DFT results

sodium tellurate (Na2TeO4) in Pbam, no. 55 was studied in PBEsol, where its volume of the unit cell equals 176.4 Å³, its number of atoms in the cell equals 14 and its volume per atom equals 12.60 Å³.

CsTl2HgCl5 in I4/mcm, no. 140 was studied in PBE, where its volume of the unit cell (36 atoms) equals 1213 Å³ and its volume per atom equals 33.69 Å³.

LiGaSi2N4 in Pmn21, no. 31 was studied in HSE06, where its volume of the unit cell equals 157.6 Å³, its number of atoms in the cell equals 16 and its volume per atom equals 9.850 Å³.

ZnTh2N2 in I4/mmm, no. 139 was studied in r2SCAN, where its volume of the unit cell equals 212.6 Å³, its number of formula units Z equals 2 and its volume per atom equals 21.26 Å³.